Calculated properties

| formula | symmetry | method | ρ [g/cm^3] | energy above the convex hull of competing phases [meV/atom] | cohesive energy of the solid [eV per atom] |
|---|---|---|---|---|---|
| Ca2CrO12Re2 | #60 | r²SCAN | 3.34 | 35 | 5.60 |